First-principles data

Q: What does LDA give for CuNi (P-6m2)?
A: The cell volume V is 20.76 Å³, the number of atoms in the cell is 2 and the volume per atom is 10.38 Å³.

Q: What does HSE06 give for LaTaN$_2$O (Fmmm)?
A: The cell volume V is 520.2 Å³, the number of formula units Z is 8 and the volume per atom is 13.01 Å³.

Task: estimate the PET-OMAD-S (machine-learned potential) result for WSiC$_2$ (Cm).
Answer: cell volume V 461.3 Å³ and number of formula units Z 10

Task: estimate the PBEsol+D3 result for SrB$_2$S$_4$ (R-3).
Answer: cell volume V (hexagonal axes) 1314 Å³, number of formula units Z 9 and volume per atom 20.85 Å³

Q: What does PET-OMat-S (machine-learned potential) give for Al$_4$As$_3$P (P-43m)?
A: The cell volume V is 182.7 Å³ and the number of formula units Z is 1.

Q: What does PBE+U give for Eu$_{12}$Co$_6$Pb (Im-3)?
A: The cell volume V is 1162 Å³ and the number of formula units Z is 2.

Task: estimate the PBEsol result for NaMoO$_2$ (R-3m).
Answer: cell volume V (hexagonal axes) 122.7 Å³ and number of formula units Z 3

Q: What does r2SCAN+rVV10 give for Fr$_2$LuInI$_6$ (Fm-3m)?
A: The cell volume V (Z = 4) is 1910 Å³.

Task: estimate the SevenNet-l3i5+D3(BJ) (machine-learned potential) result for Zn$_2$ZrTiO$_6$ (R3).
Answer: cell volume V (hexagonal axes) 333.7 Å³, number of atoms in the cell 30 and volume per atom 11.12 Å³

Q: What does PBE+D3 give for CuNb$_3$O$_8$ (P2$_1$/c)?
A: The cell volume V (Z = 4) is 557.3 Å³.

Task: estimate the PBEsol result for Cs$_2$U$_2$O$_7$ (cesium diuranate) (C2/m).
Answer: cell volume V 429.2 Å³, number of atoms in the cell 22 and volume per atom 19.51 Å³

Q: What does PBEsol give for In$_3$Al$_2$P$_3$As$_2$ (Cm)?
A: The cell volume V is 494.2 Å³ and the number of atoms in the cell is 20.

Q: What does OFR2 give for beta-NiZn (Pm-3m)?
A: The cell volume V (Z = 1) is 22.97 Å³.

Q: What does rVV10 give for VNi$_2$Al$_3$ (P4/mmm)?
A: The cell volume V is 77.47 Å³, the number of atoms in the cell is 6 and the volume per atom is 12.91 Å³.

Task: estimate the vdW-DF-C09 result for NiCu$_2$Sn (P4/mmm).
Answer: cell volume V 53.38 Å³ and number of atoms in the cell 4

Q: What does r2SCAN give for Cs$_2$FeSe$_2$O$_6$ (R-3m)?
A: The cell volume V (hexagonal axes, 33 atoms) is 582.2 Å³.